When ordered In₀.₅Ga₀.₅As₀.₅P₀.₅ [R3m] (temperature: 300 K) is calculated with r²SCAN+rVV10, the median MFP of heat-carrying phonons is 240 nm, the median group velocity v_g of the heat carriers is 2.5 km s⁻¹ and the τ_median of heat-conducting phonons is 110 ps.

When CuAl₅Se₈ [C2] (temperature: 600 K) is calculated with r2SCAN, the median MFP of heat-carrying phonons is 62 nm, the median group velocity v_g of the heat carriers is 2.5 km s⁻¹ and the τ_median of heat-conducting phonons is 21 ps.

When Sr2VN3 [C2/c] (at 300 K) is calculated with r2SCAN, the median MFP of heat-carrying phonons is 4.0 nm, the median group velocity v_g of the heat carriers is 2.6 km s⁻¹ and the τ_median of heat-conducting phonons is 2.1 ps.

We ran r2SCAN on Cu2MgSiS4 [I-42m] (at 600 K) and found that its median MFP of heat-carrying phonons is 45 nm, its median group velocity v_g of the heat carriers is 2.9 km s⁻¹ and its τ_median of heat-conducting phonons is 14 ps.

We ran r2SCAN on hexagonal Mn₅Si₃ [P6₃/mcm] (temperature: 600 K) and found that its median MFP of heat-carrying phonons is 11 nm, its median group velocity v_g of the heat carriers is 3.4 km s⁻¹ and its τ_median of heat-conducting phonons is 3.3 ps.

When V(SeO₃)₂ [P2₁/c] (temperature: 300 K) is calculated with r²SCAN+U, the median MFP of heat-carrying phonons is 27 nm, the median group velocity v_g of the heat carriers is 2.5 km s⁻¹ and the τ_median of heat-conducting phonons is 11 ps.

We ran r²SCAN+rVV10 on CdIn₄P₄S [R3m] (temperature: 600 K) and found that its median MFP of heat-carrying phonons is 79 nm, its median group velocity v_g of the heat carriers is 2.2 km s⁻¹ and its τ_median of heat-conducting phonons is 33 ps.

When RbLaO2 [R-3m] (at 300 K) is calculated with r2SCAN, the median MFP of heat-carrying phonons is 11 nm, the median group velocity v_g of the heat carriers is 2.4 km s⁻¹ and the τ_median of heat-conducting phonons is 5.5 ps.

When K2PtBr4 [P4/mmm] (at 300 K) is calculated with r²SCAN+rVV10, the median MFP of heat-carrying phonons is 9.5 nm, the median group velocity v_g of the heat carriers is 1.3 km s⁻¹ and the τ_median of heat-conducting phonons is 7.2 ps.

When AgIn₅S₈ [P4̄2m] (temperature: 300 K) is calculated with r²SCAN+rVV10, the median MFP of heat-carrying phonons is 19 nm, the median group velocity v_g of the heat carriers is 1.6 km s⁻¹ and the τ_median of heat-conducting phonons is 12 ps.

We ran r2SCAN on Mg₂TeO₅ [C2/c] (temperature: 300 K) and found that its median MFP of heat-carrying phonons is 46 nm, its median group velocity v_g of the heat carriers is 3.7 km s⁻¹ and its τ_median of heat-conducting phonons is 9.9 ps.

When BiCoIrO₆ [P4₂nm] (temperature: 300 K) is calculated with r²SCAN+U, the median MFP of heat-carrying phonons is 59 nm, the median group velocity v_g of the heat carriers is 2.8 km s⁻¹ and the τ_median of heat-conducting phonons is 20 ps.